Calculated properties

| compound | symmetry | functional | cell volume V (Z = 1) [Å³] |
|---|---|---|---|
| Pt4BP | P4/mmm | SevenNet-l3i5 (machine-learned potential) | 86.23 |